Computed values

Calculations on C5H6AgNO3 [#4] with r2SCAN+rVV10 shifted to the HSE06 gap yield a principal index of refraction at λ = 589 nm with vibration direction 35° from c of 1.66, a refractive index at 589 nm for light polarized along b of 1.77 and a refractive index at 589 nm in a direction 36° from the a axis of 1.77.
With r²SCAN, we obtain for glassy 28.3In2O3-55.1SnO2-16.7Ga2O3 (mol%) (remark: a learned potential made the glass) a DC dielectric constant of 15.2.
With r²SCAN, we obtain for FePd3Al4 [#123] a Fe 3d PDOS at EF (states/eV/Fe atom) of 0.79, a Pd 4d PDOS at EF (states/eV/Pd atom) of 0.20 and an Al 3p PDOS at EF (states/eV/Al atom) of 0.25.
Calculations on ordered Ti4FeZn0.5Cd0.5 [#139] (uniaxial [001] strain of -0.75%) with HISS yield a calculated band gap of 0.00 eV.